Calculated properties

Zr₃Co₃Zn₂Hg in Amm2, #38 (ordered, space group Amm2, 50% unlike pairs) was studied in PBEsol+DMFT, where its Sommerfeld coefficient γ equals 25.263 mJ/(mol K²). Within DFT (r2SCAN), Ag8Au4Ge in Pm is found to have an energy above hull (E_hull) of 73 meV/atom, an energy of cohesion of 3.11 eV atom⁻¹, a total density of states (TDOS) at EF of 0.26 per eV per atom, a band value of the electronic specific heat coefficient of 8.1 mJ/(mol K²), a volumetric mass density of 12.47 g/cm³ and a formation energy per atom including spin-orbit coupling of 0.014 eV atom⁻¹. Tl₃Co(NO₂)₆ in Fm3̄, #202 was studied in r2SCAN+U, where its heat capacity at 50 K and constant volume equals 145 J/(mol K), its heat capacity at 100 K and constant volume equals 231 J/(mol K), its heat capacity at 200 K and constant volume equals 321 J/(mol K), its heat capacity at 298 K and constant volume equals 372 J/(mol K), its heat capacity at 600 K and constant volume equals 464 J/(mol K) and its heat capacity at 1000 K and constant volume equals 510 J/(mol K). Within PBEsol+DMFT, TiMo₂Al in F4̄3m, #216 is found to have a Sommerfeld coefficient γ of 10.384 mJ/(mol K²). Ag₂CoCr₂S₆ in C2/m, #12 was studied in DFT (r2SCAN), where its vibrational entropy at 50 K equals 42 J/(mol K), its vibrational entropy at 100 K equals 103 J/(mol K), its vibrational entropy at 200 K equals 223 J/(mol K), its vibrational entropy at 298 K equals 315 J/(mol K), its vibrational entropy at 600 K equals 494 J/(mol K) and its vibrational entropy at 1000 K equals 631 J/(mol K). Within PBEsol+DMFT, V₂Pt₃Zn in P4/mmm, #123 is found to have a Sommerfeld coefficient γ of 11.742 mJ/(mol K²). Within PBEsol+DMFT, 3R-NbS2 in R3m (+3% shear strain between [11-20] and [0001]) is found to have a Sommerfeld coefficient γ of 7.482 mJ/(mol K²). Experiment gives unstrained NbS2 (phase not stated) a Sommerfeld coefficient of 10.71 mJ/(mol K²). Within DFT (r2SCAN), CuInCrS4 in Imma is found to have an energy above hull (E_hull) of 69 meV/atom, an energy of cohesion of 3.78 eV atom⁻¹, a total density of states (TDOS) at EF of 0.45 per eV per atom, a band value of the electronic specific heat coefficient of 7.42 mJ/(mol K²) and a volumetric mass density of 4.48 g/cm³.